Computed values

Formula	Space group	System	Theory	Remark	Result	experiment
alpha-N	Pa-3	at 1 GPa	HSE06+D3	doubtful: the pseudopotential, basis or grid may have caused an error	volume 18 Å³/atom	-
melt-quenched amorphous Si27.6Mg12.4O45N15	-	-	r²SCAN	a learned potential made the glass	static dielectric constant 7.17	-
ordered MgI0.5Cl1.5	P-3m1, no. 164	-	r2SCAN+rVV10 shifted to the HSE06 gap	-	refractive index at long wavelengths 1.79; electronic permittivity 3.22; refractive index at 589 nm 1.82; birefringence at long wavelengths 0.008; birefringence at 589 nm 0.008; Abbe number 38	-
Sc2PdAg	P4/mmm, no. 123	-	r2SCAN+D3(BJ)-ATM	-	formation energy -0.6 eV/atom	-
zircon-type thulium orthovanadate	-	-	r²SCAN	-	rms displacement at 298 K (Tm, c) 0.064 Å; rms displacement at 298 K (Tm, perpendicular to c) 0.068 Å; rms displacement at 298 K (V, c) 0.058 Å; rms displacement at 298 K (V, perpendicular to c) 0.068 Å; rms displacement at 298 K (O, c) 0.085 Å; rms displacement at 298 K (O, perpendicular to c) 0.097 Å	-
CdIn2Te3Se	P1, no. 1	-	r2SCAN+rVV10	-	volume 34 Å³/atom	-
HfFeAl4	Pmma, no. 51	-	r²SCAN	-	sizes of spin moments (with spin-orbit coupling, Fe) 0.78 μB	-
Rb5RuO4F2	Amm2, no. 38	-	r2SCAN shifted to the HSE06 gap	-	refractive index at 589 nm (along a) 1.71; refractive index at 589 nm (along b) 1.71; refractive index at 589 nm (along c) 1.70	-
MoTe2 (001) [P21/m] grown on LaBr3 (10-11) [P63/m]	-	-	r2SCAN+rVV10	-	shortest distance across 3.68 Å; interface dipole -0.0336 eV	-
Cmcm ZrGe2(010) on P42/nmc HfO2(100)	-	-	r2SCAN+rVV10	this method failed a lab check: work of separation	work of separation 1.69 J/m²	-
chalcopyrite Ga0.5Al0.5N	-	(100) biaxial strain, ε = +1.6%	GGA-PBEsol	-	energy relative to the unstrained cell 4.168 meV/atom; mean in-plane stress, positive in tension 3.975 GPa	-
ScAlN2	P4mm	Ca substituting for Sc (site 1 of 3), 1 in 12	r2SCAN+D3(BJ)-ATM	-	substitution energy 4.6 eV	-
low-temperature orthorhombic lanthanum copper oxide	-	-	r²SCAN	has imaginary modes	most imaginary phonon frequency -21 cm-1; highest phonon frequency 692 cm-1; highest longitudinal phonon frequency at gamma 692 cm-1	-
BiMnVO5	P-1, no. 2	-	r2SCAN+U	-	largest spin moment within a sphere 4.17 μB	-
YLuZn2P2O2	P2/m, no. 10	-	DFT-LDA	doubtful: it includes the strain energy of another functional's geometry	formation energy -2.0 eV/atom	-
silicon monotelluride	Cmc21, no. 36	(010) biaxial strain, ε = -3%	evGW@r2SCAN	-	calculated band gap 1.1 eV	unstrained SiTe (amorphous): optical gap = 1.24 eV (mobility edge to mobility edge transition, pump-probe reflectivity)
VCo7	P-6m2, no. 187	-	r²SCAN	-	unscreened plasma energy of free electrons 4.47 eV; least unscreened plasma energy over polarisations 3.92 eV; lowest plasmon 10.98 eV; plasmonic quality −ε1/ε2 at 633 nm 0.09; sunlight absorbed by an opaque piece 33 %; daylight through a 10 nm film 10 %	-
Y6ScAl2	C2/m	-	r²SCAN	-	elastic constant (C11) 80.6 GPa; elastic constant (C12) 33.4 GPa; elastic constant (C13) 29.3 GPa; elastic constant (C22) 85.9 GPa; elastic constant (C23) 35.4 GPa; elastic constant (C33) 81.8 GPa	-
FePd4Au	Pmmm, no. 47	parallel spin alignment	DFT-LDA	-	volume 14 Å³/atom	-
BaCaNiZn	R3m, no. 160	-	r2SCAN+rVV10	-	exfoliation energy 43.9 meV/Å²; exfoliation energy 170 meV/atom; layer states at Fermi level 0.71 per eV per atom; layer step in vacuum level 0.02 eV; layer thickness between outermost nuclei 3.95 Å	-
GaAlB3N5	R3m, no. 160	-	HSE	-	calculated smallest direct gap 4.819 eV	-
SrGeTeO6	P312	interstitial O	r2SCAN with HSE06 band edges	-	unpaired electrons (charge +3) 1; unpaired electrons (charge +1) 1; unpaired electrons (charge 0) 0.00; unpaired electrons (charge -2) 0.00	-
Li2TaNbO6	R3, no. 146	-	r²SCAN	-	spontaneous polarisation 72.3 μC/cm²; switching barrier upper bound 20.7 meV/atom; polar well depth upper bound 20.7 meV/atom; ideal switching field upper bound 10.0 MV/cm; non-polar reference's energy above the crystal 20.7 meV/atom	-
SrBiO3	R-3c, no. 167	free carriers (electrons)	r2SCAN+SOC	The undoped crystal's own electrons and holes change the coefficient by 10 μV/K or more up to 10²¹ per cm³ at 300 K, up to 10²¹ at 600 K and up to 10²¹ at 900 K, and the second set's often at heavier doping and lower temperature too. Those values, of which some even have their sign reversed, hang on the overlap, and on giving electrons and holes the same relaxation time. r2SCAN can close a real gap. HSE06 gives these bands no gap	Seebeck coefficient at 900 K (doping 1e+18 per cm³) 6 μV/K; Seebeck coefficient at 900 K (doping 1e+19 per cm³) 6 μV/K; Seebeck coefficient at 900 K (doping 1e+20 per cm³) 6 μV/K; Seebeck coefficient at 900 K (doping 1e+21 per cm³) 2 μV/K	-